When a film of R-3m RbLaS2 (10-14) on Imma Zn2SnO4 (100) [spinel (110)] is calculated with r²SCAN+rVV10 with HSE06 band edges, the valence band offset of RbLaS2 with respect to Zn2SnO4 is 2.16 eV and the conduction band offset of RbLaS2 with respect to Zn2SnO4 is 2.78 eV. We ran r²SCAN+rVV10 with HSE06 band edges on a film of C2221 Y3TaO7 (100) on I-42d CuGaS2 (110) and found that its valence band offset of Y3TaO7 with respect to CuGaS2 is -1.67 eV and its conduction band offset of Y3TaO7 with respect to CuGaS2 is 1.21 eV. When a film of Ia-3 Gd2O3 (110) on I-42d CuAlSe2 (110) is calculated with r²SCAN+rVV10 with HSE06 band edges (remark: 4f levels left out), the valence band offset of Gd2O3 with respect to CuAlSe2 is -2.80 eV and the conduction band offset of Gd2O3 with respect to CuAlSe2 is 0.285 eV. When a film of Fm-3m CaSe (100) on P-3m1 BaMg2Bi2 (0001) is calculated with r²SCAN+rVV10 with HSE06 band edges, the valence band offset of CaSe with respect to BaMg2Bi2 is -2.06 eV and the conduction band offset of CaSe with respect to BaMg2Bi2 is 0.217 eV. We ran r²SCAN+rVV10 with HSE06 band edges on a film of I-43d Bi4Ge3O12 (100) on Cm AlGa3N4 (010) [wurtzite (11-20)] and found that its valence band offset of Bi4Ge3O12 with respect to AlGa3N4 is -0.823 eV. We ran r²SCAN+rVV10 with HSE06 band edges on R-3m CuRhO2(01-12) on Fd-3m C(111) and found that its valence band offset of CuRhO2 with respect to C is 0.40 eV and its conduction band offset of CuRhO2 with respect to C is -2.62 eV. We ran r²SCAN+rVV10 with HSE06 band edges on a film of P212121 Ag2SiO3 (011) on Fd-3m C (110) and found that its valence band offset of Ag2SiO3 with respect to C is -0.0638 eV and its conduction band offset of Ag2SiO3 with respect to C is -3.35 eV. We ran r²SCAN+rVV10 with HSE06 band edges on a film of Fm-3m BaS (100) on P6322 BaAl2O4 (0001) and found that its valence band offset of BaS with respect to BaAl2O4 is 1.49 eV and its conduction band offset of BaS with respect to BaAl2O4 is -1.08 eV. When a film of Fm-3m NaI (100) on I4/mmm Ca4Sb2O (001) is calculated with r²SCAN+rVV10 with HSE06 band edges, the valence band offset of NaI with respect to Ca4Sb2O is -2.16 eV and the conduction band offset of NaI with respect to Ca4Sb2O is 0.942 eV. When C2/m AlNbO4(110) on Fd-3m Bi2Sn2O7(110) is calculated with r²SCAN+rVV10 with HSE06 band edges, the valence band offset of AlNbO4 with respect to Bi2Sn2O7 is -0.28 eV. When a film of F-43m BAs (110) on P21/m HfSe3 (001) is calculated with r²SCAN+rVV10 with HSE06 band edges, the valence band offset of BAs with respect to HfSe3 is 0.25 eV and the conduction band offset of BAs with respect to HfSe3 is 1.18 eV. When a film of P-43m Cu3NbSe4 (110) on P63/mmc WSe2 (0001) is calculated with r²SCAN+rVV10 with HSE06 band edges, the valence band offset of Cu3NbSe4 with respect to WSe2 is 0.35 eV and the conduction band offset of Cu3NbSe4 with respect to WSe2 is 1.08 eV. When a film of Fm-3m HfO2 (110) on Pbcn Rh2O3 (001) is calculated with r²SCAN+rVV10 with HSE06 band edges, the valence band offset of HfO2 with respect to Rh2O3 is -1.02 eV and the conduction band offset of HfO2 with respect to Rh2O3 is 1.85 eV. We ran r²SCAN+rVV10 with HSE06 band edges on Pm-3m SrTiO3(100) on P-62m SrP(10-10) and found that its valence band offset of SrTiO3 with respect to SrP is -3.11 eV and its conduction band offset of SrTiO3 with respect to SrP is -0.91 eV. When a film of Pa-3 SrN2O6 (111) on R-3 La4Ti3O12 (01-12) is calculated with r²SCAN+rVV10 with HSE06 band edges, the valence band offset of SrN2O6 with respect to La4Ti3O12 is -2.83 eV and the conduction band offset of SrN2O6 with respect to La4Ti3O12 is -1.55 eV. We ran r²SCAN+rVV10 with HSE06 band edges on a film of Pnma Sb2Se3 (100) on F-43m GaP (100) and found that its valence band offset of Sb2Se3 with respect to GaP is -0.705 eV and its conduction band offset of Sb2Se3 with respect to GaP is -1.58 eV. We ran r²SCAN+rVV10 with HSE06 band edges on P63/mmc CuAlO2(10-10) on P-4m2 AlInAs2(001) [zincblende (100)] and found that its valence band offset of CuAlO2 with respect to AlInAs2 is -1.56 eV and its conduction band offset of CuAlO2 with respect to AlInAs2 is 0.55 eV. When a film of Fm-3m LaN (100) on Pca21 PtGeSe (010) is calculated with r²SCAN+rVV10 with HSE06 band edges, the valence band offset of LaN with respect to PtGeSe is 0.21 eV and the conduction band offset of LaN with respect to PtGeSe is -0.04 eV. When I-42d CdSnP2(110) on P-4m2 InGaP2(100) [zincblende (110)] is calculated with r²SCAN+rVV10 with dielectric-dependent hybrid r²SCAN band edges (remark: not checked against measurements), the valence band offset of CdSnP2 with respect to InGaP2 is 0.05 eV and the conduction band offset of CdSnP2 with respect to InGaP2 is -0.56 eV. When P4/nmm PrSF(001) on C2/m As2Te3(100) is calculated with r²SCAN+rVV10 with HSE06 band edges (remark: 4f levels left out), the valence band offset of PrSF with respect to As2Te3 is -1.70 eV and the conduction band offset of PrSF with respect to As2Te3 is -0.288 eV. We ran r²SCAN+rVV10 with HSE06 band edges on P-3m1 CaZn2P2(0001) on P63/mmc MoTe2(0001) and found that its valence band offset of CaZn2P2 with respect to MoTe2 is 0.527 eV and its conduction band offset of CaZn2P2 with respect to MoTe2 is 0.815 eV. When Pna21 CdP2(100) on R-3m KBiS2(10-14) is calculated with r²SCAN+rVV10 with HSE06 band edges, the valence band offset of CdP2 with respect to KBiS2 is 1.07 eV. We ran r²SCAN+rVV10 with HSE06 band edges on a film of P42/mnm SnO2 (100) on Fm-3m CaF2 (111) and found that its valence band offset of SnO2 with respect to CaF2 is 1.79 eV and its conduction band offset of SnO2 with respect to CaF2 is -4.85 eV. When a film of Fm-3m RbF (100) on P21/c Ca3WO6 (10-1), lattice match 2 is calculated with r²SCAN+rVV10 with HSE06 band edges, the valence band offset of RbF with respect to Ca3WO6 is -2.50 eV and the conduction band offset of RbF with respect to Ca3WO6 is 0.626 eV. We ran r²SCAN+rVV10 with HSE06 band edges on a film of R-3m Ba2NF (0001) on Fm-3m CaF2 (111) and found that its valence band offset of Ba2NF with respect to CaF2 is 6.86 eV and its conduction band offset of Ba2NF with respect to CaF2 is -0.80 eV. When a film of I4/mmm Sr2ZnN2 (001) on R-3m YOF (01-12), lattice match 2 is calculated with r²SCAN+rVV10 with HSE06 band edges, the valence band offset of Sr2ZnN2 with respect to YOF is 4.05 eV and the conduction band offset of Sr2ZnN2 with respect to YOF is -0.986 eV. We ran r²SCAN+rVV10 with HSE06 band edges on a film of C2/c CaAl4O7 (100) on P6322 BaAl2O4 (0001) and found that its valence band offset of CaAl4O7 with respect to BaAl2O4 is 0.437 eV and its conduction band offset of CaAl4O7 with respect to BaAl2O4 is 0.683 eV. We ran r²SCAN+rVV10 with HSE06 band edges on a film of R-3m Sr3V2O8 (0001) on I-42d SiO2 (101) and found that its valence band offset of Sr3V2O8 with respect to SiO2 is 1.88 eV and its conduction band offset of Sr3V2O8 with respect to SiO2 is -0.712 eV. When a film of P63/mmc WSe2 (0001) on Amm2 BaTiO3 (100) is calculated with r²SCAN+rVV10 with HSE06 band edges, the valence band offset of WSe2 with respect to BaTiO3 is 1.97 eV and the conduction band offset of WSe2 with respect to BaTiO3 is -0.13 eV. When a film of Pca21 CoAsS (100) on Cmc21 Ca3Ti2O7 (100), lattice match 2 is calculated with r²SCAN+rVV10 with HSE06 band edges, the valence band offset of CoAsS with respect to Ca3Ti2O7 is 2.78 eV and the conduction band offset of CoAsS with respect to Ca3Ti2O7 is 0.534 eV. When a film of F-43m ScPtSb (110) on R-3m RbDyS2 (10-14) is calculated with r²SCAN+rVV10 with HSE06 band edges (remark: 4f levels left out), the valence band offset of ScPtSb with respect to RbDyS2 is 2.23 eV and the conduction band offset of ScPtSb with respect to RbDyS2 is -0.13 eV. When a film of P-3m1 CaMg2As2 (10-11) on R3m KNO3 (11-20) is calculated with r²SCAN+rVV10 with HSE06 band edges, the valence band offset of CaMg2As2 with respect to KNO3 is 4.46 eV and the conduction band offset of CaMg2As2 with respect to KNO3 is 1.25 eV.